DFT results

GAM run on RhCo₄ (I4/m) finished: magnetic moment = 8.30 μB/formula unit
r²SCAN run on Cu3Au-type Mn₃Ge finished: magnetic moment = 0.00 μB/formula unit
HSE06 run on La16Bi15GaO48 (R3) finished: magnetic moment = 0.00 μB/formula unit
r²SCAN run on TaSi₂P₂ (R3m) (remark: the magnetic order is undecided) finished: magnetic moment = 0.00 μB/formula unit
r²SCAN run on Ni5Cr2O8 (P-3) finished: magnetic moment = 0.00 μB/formula unit
PBE run on TiTaN₂ (Pmm2) finished: magnetic moment = 0.01 μB/formula unit
r²SCAN run on KCa26O27 (Fm-3m) finished: magnetic moment = 0.00 μB/formula unit
r²SCAN run on VMoCoAgZnSi (P1) finished: magnetic moment = 0.03 μB/formula unit
PBE run on Cs2KSb (Cmcm) finished: magnetic moment = 0.00 μB/formula unit
PBEsol+SOC run on Ga₃HfCo₄ (Im-3m) (remark: another spin order may be lower) finished: magnetic moment = 0.96 μB/formula unit
r2SCAN+rVV10 run on InGa2AlO6 (C2/c) finished: magnetic moment = 0.00 μB/formula unit
r2SCAN+U run on Ga₂CuO₄ (Imma) (remark: the magnetic order is undecided) finished: magnetic moment = 0.33 μB/formula unit
r²SCAN run on AlNi₄Mn₃ (Im-3m) finished: magnetic moment = 14.83 μB/formula unit
r2SCAN+rVV10 run on Mo₃CsTe₃ (P6₃/m) finished: magnetic moment = 0.00 μB/formula unit
r2SCAN+U+rVV10 run on NiIBr₄ (C2/c) finished: magnetic moment = 1.00 μB/formula unit
PBE run on PbCl₄ (P4₁2₁2) finished: magnetic moment = 0.00 μB/formula unit